First-principles data

We ran Boltzmann equation in the hybrid HSE06 on CaV2O5 (space group Pmmn, no. 59) (remark: without scattering by spins) and found that its max/min LTC anisotropy at 300 K (DFT-HSE06 + BTE) is 1.94, its κ_L along the lowest-κ direction at 300 K (HSE06, BTE) is 3.61 W/m·K and its average lattice thermal conductivity at 300 K from the Boltzmann transport equation (HSE06) is 5.49 W/m·K.
When Hf2AgN (space group Cmcm, no. 63) is calculated with Boltzmann equation in the hybrid HSE06 (remark: without scattering by electrons; metallic, and in good metals electrons carry most of the heat; the lattice part leaves out scattering by electrons, so may be too high), the max/min LTC anisotropy at 300 K (DFT-HSE06 + BTE) is 3.09, the κ_L along the lowest-κ direction at 300 K (HSE06, BTE) is 3.90 W/m·K and the orientation-averaged phonon thermal conductivity at 300 K calculated with the HSE06 hybrid functional is 8.5 W/m·K.